{"compound": "trigonal ordered Ga0.5Al0.5N", "space_group": "P3m1", "method": "r2SCAN", "energy of formation [eV/atom]": -1.13}
{"compound": "orthorhombic Nb3HfC4", "space_group": "Cmmm", "method": "r2SCAN", "energy of formation [eV/atom]": -0.76}
{"compound": "Mn2Pd3", "space_group": "C2/m", "method": "r2SCAN", "energy of formation [eV/atom]": -0.36}
{"compound": "monoclinic BiTl4F7", "space_group": "C2/m", "method": "r2SCAN+rVV10", "energy of formation [eV/atom]": -2.08}
{"compound": "2H-SnS2", "space_group": "P-3m1", "lab value": "formation enthalpy -153.6 kJ/mol (hexagonal, 298.15 K)", "method": "HSE06", "energy of formation [eV/atom]": -0.43}
{"compound": "trigonal Mn5LiTe6", "space_group": "P-31m", "method": "r2SCAN", "energy of formation [eV/atom]": -0.61}
{"compound": "triclinic AgCu2MgO10Se2", "space_group": "P1", "method": "r2SCAN+U", "energy of formation [eV/atom]": -0.94}
{"compound": "tetragonal Zn2Ir", "space_group": "I4/mmm", "method": "r2SCAN", "energy of formation [eV/atom]": -0.23}
{"compound": "α-Ca3N2", "lab value": "formation enthalpy -103.2 kcal/mol", "method": "r2SCAN+rVV10", "energy of formation [eV/atom]": -1.00}
{"compound": "trigonal V2MgAg2BaO8", "space_group": "P-3", "method": "r2SCAN", "energy of formation [eV/atom]": -2.35}
{"compound": "ZrTi2Si2", "space_group": "P4/mbm", "method": "r2SCAN+SOC", "energy of formation [eV/atom]": -0.78}
{"compound": "orthorhombic Al2In2N3As", "space_group": "Pmm2", "method": "r2SCAN", "energy of formation [eV/atom]": -0.51}
{"compound": "hexagonal Ta3N2", "space_group": "P6_3/mmc", "method": "r2SCAN+rVV10", "energy of formation [eV/atom]": -1.08}
{"compound": "tetragonal Cu6CaGe2", "space_group": "P4/mmm", "method": "PBEsol", "energy of formation [eV/atom]": -0.18}
{"compound": "tetragonal Ga2InAuO6", "space_group": "I4/mcm", "method": "r2SCAN", "energy of formation [eV/atom]": -1.29}
{"compound": "fergusonite NbCeO4", "method": "r2SCAN+U", "energy of formation [eV/atom]": -3.51}
{"compound": "KPtTeO6", "space_group": "P312", "method": "r2SCAN", "energy of formation [eV/atom]": -1.04}
{"compound": "tetragonal TeClF3", "space_group": "P4_1", "method": "r2SCAN+rVV10", "energy of formation [eV/atom]": -1.85}
{"compound": "tetragonal Ta3Pb2RbO10", "space_group": "P4/mmm", "method": "r2SCAN", "energy of formation [eV/atom]": -2.60}
{"compound": "monoclinic Pd8Ge2Si", "space_group": "C2/m", "method": "r2SCAN", "energy of formation [eV/atom]": -0.50}
{"compound": "rhombohedral MoW6", "space_group": "R-3", "method": "r2SCAN", "energy of formation [eV/atom]": 0.00}
{"compound": "Bi2Au4O5", "space_group": "Pnna", "method": "r2SCAN", "energy of formation [eV/atom]": -0.54}
{"compound": "tetragonal Zn3BeTe4", "space_group": "I-42m", "method": "HSE06", "energy of formation [eV/atom]": -0.58}
{"compound": "In3Ga2As5", "space_group": "C2", "method": "r2SCAN", "energy of formation [eV/atom]": -0.41}
{"compound": "monoclinic Ta2Cu4Ag2TeSe7", "space_group": "Pm", "method": "r2SCAN+rVV10", "energy of formation [eV/atom]": -0.49}
{"compound": "monoclinic Pb3Sr2GeSb3As", "space_group": "Cm", "method": "r2SCAN", "energy of formation [eV/atom]": -0.54}
{"compound": "monoclinic C10H4I2", "space_group": "P2_1/c", "method": "r2SCAN+rVV10", "energy of formation [eV/atom]": 0.41}
{"compound": "monoclinic CoLu4Cl5", "space_group": "C2/m", "method": "r2SCAN+rVV10", "energy of formation [eV/atom]": -1.77}
{"compound": "hexagonal LaMg6Ca", "space_group": "P-6m2", "method": "r2SCAN", "energy of formation [eV/atom]": -0.06}
{"compound": "orthorhombic ordered ZnS0.4Te0.6", "space_group": "Imm2", "method": "optB88-vdW", "remark": "doubtful: it includes the strain energy of another functional's geometry", "energy of formation [eV/atom]": -0.62}
{"compound": "tetragonal ZnNdPO", "space_group": "P4/nmm", "method": "r2SCAN", "energy of formation [eV/atom]": -2.00}
{"compound": "orthorhombic TiAg2Rb2Se4", "space_group": "C222", "method": "HSE06", "energy of formation [eV/atom]": -1.07}